Compound, Symmetry, Theory, Remark, Result
BN(0001) (layered boron nitride type) covered by TiAl(101), -, r²SCAN+rVV10 with HSE06 band edges, -, electron barrier 3.14 eV
Ag₆GeSiTe₈, "Pm, no. 6", HSE06, doubtful: it includes the strain energy of another functional's geometry, formation energy -0.13 eV per atom